Simulation summary

## olivine FeMnSiO4, temperature: 300
Boltzmann equation in r2SCAN+U results
remark: without scattering by spins
r2SCAN+U BTE lattice thermal conductivity κ_lat at 300 K, averaged over x, y and z: 3.59 W/m·K
smallest principal value of the r2SCAN+U lattice thermal conductivity tensor at 300 K: 2.22 W/m·K
κL,max/κL,min (r2SCAN+U, 300 K): 2.01

## AlW(BO3)2 (space group R-3), temperature: 300, grain: 20
Boltzmann equation in r2SCAN+U results
remark: without scattering by spins
r2SCAN+U BTE lattice thermal conductivity κ_lat at 300 K, averaged over x, y and z: 29.79 W/m·K
smallest principal value of the lattice thermal conductivity tensor at 300 K from the Boltzmann transport equation with r²SCAN+U: 23.83 W/m·K
ratio of κph along the most conductive direction to that along the least conductive (300 K, Boltzmann equation, r²SCAN+U): 1.37
r2SCAN+U direction-averaged lattice thermal conductivity κL for 20 nm grains at 300 K: 7.3 W/m·K